[PET-OMAD-S (machine-learned potential)] In4AlP5 (Imm2): formation energy from the elements = -0.27 eV per atom